Task: estimate the r²SCAN+rVV10 result for non-crystalline silicon oxynitride (N/(N+O) = 0.37) (remark: a learned potential made the glass).
Answer: S<sub>vib</sub> at room temperature 1.44 k_B per atom and zero point energy E<sub>ZP</sub> 107 meV per atom

Q: What does DFT-r2SCAN give for V<sub>3</sub>SiN in Cmcm?
A: The energy above the ground-state hull is 31 meV per atom, the E<sub>coh</sub> is 5.60 eV atom⁻¹, the electronic DOS g(E<sub>F</sub>) is 0.54 per eV per atom, the bare Sommerfeld coefficient is 6.40 mJ/(mol K²) and the ρ is 5.76 g/cm³.

Task: estimate the PBEsol+DMFT result for TaRuPt<sub>4</sub> in F-43m.
Answer: electronic specific-heat coefficient γ 28.044 mJ/(mol K²)

Task: estimate the r²SCAN+rVV10 result for SrGaAlTe<sub>4</sub> in P4/nbm.
Answer: C<sub>V</sub>,m at 50 K 81.9 J/(mol K), C<sub>V</sub>,m at 100 K 128.8 J/(mol K), C<sub>V</sub>,m at 200 K 158.9 J/(mol K), C<sub>V</sub>,m at 298 K 166.6 J/(mol K), C<sub>V</sub>,m at 600 K 172.9 J/(mol K) and C<sub>V</sub>,m at 1000 K 173.6 J/(mol K)

Q: What does DFT-r2SCAN give for Ti8SnBi2 in C2/m?
A: The energy above the ground-state hull is 47 meV per atom, the E<sub>coh</sub> is 4.33 eV atom⁻¹, the electronic DOS g(E<sub>F</sub>) is 0.56 per eV per atom, the bare Sommerfeld coefficient is 14.5 mJ/(mol K²), the ρ is 7.33 g/cm³ and the SOC-corrected formation energy is -0.193 eV atom⁻¹.

Task: estimate the DFT-r2SCAN result for L21 Cu<sub>2</sub>TiAl.
Answer: energy above the ground-state hull 0.0 meV per atom, E<sub>coh</sub> 4.35 eV atom⁻¹, electronic DOS g(E<sub>F</sub>) 0.40 per eV per atom, bare Sommerfeld coefficient 3.76 mJ/(mol K²) and ρ 6.27 g/cm³

Task: estimate the DFT-r2SCAN result for VNi<sub>9</sub>Zn<sub>2</sub> in P4/mmm.
Answer: energy above the ground-state hull 6 meV per atom, E<sub>coh</sub> 4.30 eV atom⁻¹, electronic DOS g(E<sub>F</sub>) 0.55 per eV per atom, bare Sommerfeld coefficient 15.6 mJ/(mol K²) and ρ 8.98 g/cm³

Q: What does DFT-r2SCAN give for Sc2PtIn8 in P4/mmm?
A: The energy above the ground-state hull is 17 meV per atom, the E<sub>coh</sub> is 3.43 eV atom⁻¹, the electronic DOS g(E<sub>F</sub>) is 0.39 per eV per atom, the bare Sommerfeld coefficient is 10.0 mJ/(mol K²), the ρ is 8.08 g/cm³ and the SOC-corrected formation energy is -0.436 eV atom⁻¹.

Task: estimate the r²SCAN+rVV10 result for CsIrGe in P4/nmm.
Answer: energy above the ground-state hull 0.0 meV per atom, E<sub>coh</sub> 4.46 eV atom⁻¹, electronic DOS g(E<sub>F</sub>) 0.35 per eV per atom, bare Sommerfeld coefficient 2.49 mJ/(mol K²), ρ 6.25 g/cm³ and SOC-corrected formation energy -0.298 eV atom⁻¹

Task: estimate the DFT-r2SCAN result for TaV<sub>3</sub>Ga<sub>2</sub> in C2/m.
Answer: energy above the ground-state hull 129 meV per atom, E<sub>coh</sub> 4.79 eV atom⁻¹, electronic DOS g(E<sub>F</sub>) 0.51 per eV per atom, bare Sommerfeld coefficient 7.14 mJ/(mol K²), ρ 9.00 g/cm³ and SOC-corrected formation energy -0.177 eV atom⁻¹

Task: estimate the PBEsol+DMFT result for CuNb<sub>2</sub>S<sub>5</sub>O in P1 (uniaxially strained by +4.5% along [010]).
Answer: electronic specific-heat coefficient γ 7.110 mJ/(mol K²)

Task: estimate the DFT-r2SCAN result for Pd2Al with Sb on 4 of 8 Al sites.
Answer: volume change on formation from the elements -11.4 %, formation enthalpy ΔH<sub>f</sub> -0.624 eV/atom and E<sub>hull</sub> (compound itself excluded from the hull) 0.023 eV/atom